| crystal | space group | theory | result |
|---|---|---|---|
| InFe₂Cl₈ | Cm | r²SCAN+U+rVV10 | conventional cell volume (22 atoms) 577.7 Å³ |
| ZnSi₂As₂ | I4₁/amd | r2SCAN | conventional cell volume 425.2 Å³; number of atoms in the cell 20 |